First-principles data

r²SCAN gives orthorhombic BaCrCu2S4 in I222 a volume of 23 Å³ per atom. revPBE+D3 predicts that BaSn2S5 in Pccn has a formation energy of -1.0 eV per atom. r2SCAN with spin–orbit coupling gives electron transport in melilite-type Be2Ho2O7Si a highest power factor over relaxation time (300 K) of 3.1 ×10¹⁰ W/(m K² s), a highest power factor over relaxation time (600 K) of 8.0 ×10¹⁰ W/(m K² s) and a highest power factor over relaxation time (900 K) of 13 ×10¹⁰ W/(m K² s). r²SCAN gives orthorhombic Ba2In5Pd4 in Fmmm a mean Bader charge (Ba) of 1.28 e, a mean Bader charge (Pd) of -0.88 e and a mean Bader charge (In) of 0.19 e. HSE06 gives triclinic AgCl4OOs in P-1 a theoretical band gap of 0.0 eV. r²SCAN gives Sn5PbS2Se2Te2 in Amm2 a formation energy of -0.4 eV per atom. r²SCAN gives orthorhombic IrTaTiV in Pmmm a states at Fermi level with spin-orbit coupling of 0.54 per eV per atom and a cohesive energy with spin-orbit coupling of 6.34 eV/atom. r²SCAN predicts that LaRhPdIn in P-6m2 has an electrons per atom (filled shells, La 5d) of 2.0, a band centre from the Fermi level (filled shells, La 5d) of -2.33 eV, an electrons per atom (filled shells, La 4f) of 0.2, a band centre from the Fermi level (filled shells, La 4f) of -1.94 eV, an electrons per atom (filled shells, Rh 4d) of 8.5 and a band centre from the Fermi level (filled shells, Rh 4d) of -1.91 eV. r²SCAN gives orthorhombic O2SrZn in Pnma an energy above hull of 0.0 meV/atom, a cohesive energy of 4.56 eV/atom and a density of 5.59 g/cm³. r²SCAN predicts that 4H-Ag in P63/mmc (-1% biaxial strain in the (0001) plane) has a strain normal to the (0001) plane of 0.815 %. r2SCAN with HSE06 band edges predicts that F_O in monoclinic AlO4Ta in C2/m (Wyckoff 4i, x = 0.14, y = 0, z = 0.03, growth conditions giving the defect its lowest formation energy) has a formation energy with Fermi level at valence band top (charge +1) of -3.60 eV, a formation energy with Fermi level at valence band top (charge 0) of 1.21 eV and a formation energy with Fermi level at valence band top (charge -1) of 7.56 eV. r²SCAN gives the (010) surface plane of monoclinic Cu4Y3Zn2 in C2/m (slab thickness = 4.3 Å) a surface energy of 1.3 J/m². PET-MAD-S 1.6 (machine-learned potential) gives orthorhombic BaCo2N2Pd2Sr3 in Fmmm (+1% isotropic strain within the (010) plane) an energy relative to the unstrained cell of 2.752 meV/atom and a mean in-plane stress, positive in tension of 2.078 GPa. r²SCAN predicts that the (001) surface plane of tetragonal Nb4O5 in P42/nmc (terminated by 2 Nb over 5 O, from the bulk band edges) has a surface ionization energy of 4.1 eV. r2SCAN with HSE06's shift gives a-Zn0.53Si0.28W0.19O1.66 (remark: a learned potential made the glass) a theoretical Tauc gap of 4.391 eV and a refractive index at 633 nm of 1.792. r²SCAN predicts that tetragonal BiInPd6 in P4/mmm has a states at the Fermi level per eV per atom of its element (Pd 4d) of 0.13, a states at the Fermi level per eV per atom of its element (In 5s) of 0.098, a states at the Fermi level per eV per atom of its element (In 5p) of 0.060, a states at the Fermi level per eV per atom of its element (Bi 6s) of 0.003 and a states at the Fermi level per eV per atom of its element (Bi 6p) of 0.16. r2SCAN with spin–orbit coupling gives monoclinic CoNi6Rh2 in C2/m a spin magnetisation of 0.91 T. r2SCAN+rVV10 gives monoclinic BF9Sn3 in P21/c a hole mass (at 2° from the normal to the bc plane) of 2.4 m_e, a hole mass (along b) of 8.4 m_e and a hole mass (at 2° from c) of 16 m_e. r²SCAN gives TiRhGa2 in Cmcm a theoretical band gap of 0.0 eV. r²SCAN predicts that tetragonal GdLiMg2 in I4/mmm has a volume of 25 Å³ per atom. r²SCAN predicts that orthorhombic MoPt in Amm2 has a states at Fermi level with spin-orbit coupling of 0.69 per eV per atom. TASK gives tetragonal KLiMgS2 in I-4m2 a hole mass (harmonic mean over directions) of 1.236 m_e. r2SCAN+rVV10 gives stannite-type Cu2SiTe4Zn (at T = 600 K) a lattice thermal conductivity of 4.1 W/(m K), an isotopically pure lattice thermal conductivity of 4.1 W/(m K), a lattice thermal conductivity in 100 nm grains of 2.4 W/(m K), a lattice thermal diffusivity of 2.6 mm²/s, an isochoric heat capacity of 1.56 MJ/(m³ K) and a heat capacity weighted anharmonic linewidth percent of frequency of 3.0. r2SCAN+U+rVV10 shifted to the HSE06 gap predicts that monoclinic Cl6HgMnTl2 in C2/m has a refractive index at long wavelengths of 2.05, an electronic permittivity of 4.21, a refractive index at 589 nm of 2.14, a birefringence at long wavelengths of 0.041, a birefringence at 589 nm of 0.047 and an onset of direct absorption at 1 per μm of 3.17 eV.